When InLaTe2 (No. 38) is calculated with r2SCAN+rVV10 shifted to the HSE06 gap, the long-wavelength refractive index is 4.27, the clamped-ion dielectric permittivity ε(∞) is 18.3, the n(589 nm) is 3.28, the birefringence Δn at long wavelengths is 1.244, the birefringence value (Δn) at λ = 589 nm is 2.409 and the direct absorption edge (α = 1 μm⁻¹) is 0.70 eV. We ran DFT (r2SCAN) on Rh9Fe2Cr (No. 123) and found that its average Bader volume per Cr atom is 9.5 Å³, its average Bader volume per Fe atom is 9.9 Å³ and its average Bader volume per Rh atom is 14.7 Å³. We ran r2SCAN+rVV10 on AlHg2CuTe4 (No. 31) (remark: without LO-TO splitting) and found that its highest phonon wavenumber at q = 0 (without LO–TO splitting) is 313 cm^-1. When Ta2HfS4Se2 (No. 164) is calculated with DFT (r2SCAN), the density of states within about 0.2 eV of the Fermi energy is 0.462 states/eV per atom. When AuYO2 (No. 194) (+3% [11-20] uniaxial strain) is calculated with DFT (PBEsol), the CBM effective mass is 0.42 mₑ. When NpIn3Na4S8 (No. 166) is calculated with DFT (r2SCAN), the m(Np) is 3.65 Bohr magnetons. We ran optB88-vdW on a sheet of Ta2WMoO11 (R3m) (2 layers) and found that its cleavage energy is 0.69 J/m^2. When HgIn2Te2 (P21/m) is calculated with hybrid DFT (HSE06), the theoretical Eg is 0.00 eV. We ran r2SCAN + SOC on n-type carriers in BiP3O9 (No. 20) and found that its largest ratio of power factor to scattering time at 300 K is 11 ×10¹⁰ W/(m K² s), its largest ratio of power factor to scattering time at 600 K is 21 ×10¹⁰ W/(m K² s) and its largest ratio of power factor to scattering time at 900 K is 24 ×10¹⁰ W/(m K² s). When ThCaCs2S4 (No. 10) is calculated with r2SCAN+rVV10, the average Bader volume per Cs atom is 36.5 Å³, the average Bader volume per Ca atom is 13.8 Å³, the average Bader volume per Th atom is 21.2 Å³ and the average Bader volume per S atom is 34.1 Å³. When ZnRuHfSc (No. 99) is calculated with DFT (r2SCAN), the Zn 3d orbital occupancy per atom is 9.9 and the barycentre of the filled part of the Zn 3d band referenced to the Fermi energy is -7.27 eV. When Sb-121 Mossbauer data on ordered Cs2AgSb0.5P0.5 (No. 38) is calculated with r2SCAN+rVV10, the isomer shift (IS) at the Sb site relative to InSb is 1.12 mm/s, the electric quadrupole interaction parameter eQV_zz for antimony is 4.76 mm/s, the Sb-site Vzz is -10.9 ×10²¹ V/m² and the ηQ(Sb) is 0.12. When the TiSb/GaN(0001) interface is calculated with r2SCAN with HSE06 band edges (remark: this method failed its lab check), the Ec − EF at the interface is 1.02 eV and the EF − Ev at the interface is 2.14 eV. We ran HSE06, of the electrons alone, at long wavelengths on BaWO3F2 (P21) and found that its optical birefringence is 0.217 and its index of refraction (n) is 1.698. When HoCo2Ge2 (I4/mmm) is calculated with DFT (r2SCAN), the minimum cobalt–germanium bond distance d_min is 2.32 Å and the minimum holmium–germanium bond distance d_min is 3.09 Å. We ran hybrid DFT (HSE06) on a neutral Sn-site vacancy (next to 3 Ag, 3 Pd and 6 Sn) in Sn2Ag5Pd (No. 156) (32-atom cell, chemical potentials of the pure elements) (remark: doubtful: it includes the strain energy of another functional's geometry) and found that its formation energy E_f is 0.05 eV. We ran hybrid DFT (HSE06) on BSCCO-2212 (Cu2Bi2CaSr2O8) (No. 37) and found that its largest absolute integrated magnetization in any Cu atomic sphere is 0.65 Bohr magnetons. When ordered Rb0.25Li0.75CdF3 (No. 204) is calculated with DFT (r2SCAN), the Rb-site Vzz is 0.00 ×10²¹ V/m², the Li-site Vzz is 0.34 ×10²¹ V/m², the ηQ(Li) is 0.07, the Li NQCC (absolute value) is 0.328 MHz, the highest nuclear quadrupole resonance frequency of lithium is 0.164 MHz and the Cd-site Vzz is 2.81 ×10²¹ V/m². When Ga5Mg2 (No. 12) is calculated with DFT (r2SCAN), the orbital-resolved DOS at EF for Ga 4s (eV⁻¹ per Ga atom) is 0.12 and the orbital-resolved DOS at EF for Ga 4p (eV⁻¹ per Ga atom) is 0.28. When Sc2PTe (No. 160) is calculated with DFT (r2SCAN), the Fermi-level DOS including spin-orbit effects is 0.53 per eV per atom. When Co2RhLa (No. 166) is calculated with hybrid DFT (HSE06), the softest optical mode frequency at q = 0 (negative if unstable) is -39.87 cm^-1. When ZnCr2(SeO3)4 (Pc) is calculated with r2SCAN+U, the Zn 3d orbital occupancy per atom is 9.9, the centroid of the occupied Zn 3d PDOS (E_VBM = 0) is -5.40 eV, the Cr 3d orbital occupancy per atom is 4.0, the centroid of the occupied Cr 3d PDOS (E_VBM = 0) is -2.37 eV, the Se 4p orbital occupancy per atom is 2.1 and the centroid of the occupied Se 4p PDOS (E_VBM = 0) is -5.56 eV. When a hole trapped by its own lattice distortion in BeCN2 (No. 119) is calculated with DFT (r2SCAN) (remark: no self-trapped carrier was found), the stabilisation energy of the self-trapped state is 0.00 eV. When MoTi3C3N (No. 160) is calculated with hybrid DFT (HSE06), the theoretical Eg is 0.00 eV. When La2GeSe (No. 59) is calculated with r2SCAN+rVV10, the abs. cross section per particle volume (small sphere in water, 400–700 nm) is 15 μm²/μm³ and the abs. cross section per particle volume (small sphere in water, 700–1350 nm) is 7.2 μm²/μm³. When Ga2Rh3Ca (No. 191) is calculated with DFT (PBEsol), the volumetric mass density is 8.04 g/cm3, the energy relative to competing phases is 16 meV/atom and the N(EF) is 0.57 per eV per atom. We ran DFT (r2SCAN) on In7Ag2La3 (No. 166) and found that its La 5d orbital occupancy per atom is 2.2, its barycentre of the filled part of the La 5d band referenced to the Fermi energy is -1.69 eV, its La 4f orbital occupancy per atom is 0.1, its barycentre of the filled part of the La 4f band referenced to the Fermi energy is -1.21 eV, its Ag 4d orbital occupancy per atom is 9.7 and its barycentre of the filled part of the Ag 4d band referenced to the Fermi energy is -5.30 eV. When zincblende CaO is calculated with hybrid DFT (HSE06) (remark: doubtful: it includes the strain energy of another functional's geometry), the total energy with respect to the NaCl-type structure is 213.7 meV/atom. When AgCuO (No. 63) is calculated with hybrid DFT (HSE06) (remark: doubtful: the cell and its end members may not have kept one structure), the alloy formation enthalpy from the Cmcm parent compounds Cu2O and Ag2O is -63.37 meV/atom. When wurtzite BP (P63mc) is calculated with DFT (r2SCAN), the percent change in lattice parameter a per 1% change in volume is 0.34 and the percentage change in lattice constant c for a volume change of 1% is 0.33. When Sc5Pt2Au3PbSn2Bi2 (Imm2) is calculated with strained cells' levels (r2SCAN, without spin-orbit coupling), the deformation potential constant for holes is 2.1 eV. We ran r2SCAN+rVV10 on amorphous In0.81Zn0.12Al0.07O1.44 (remark: a learned potential made the glass) and found that its harmonic phonon specific heat at 500 K is 0.440 J/(g K) and its harmonic phonon specific heat at 600 K is 0.452 J/(g K).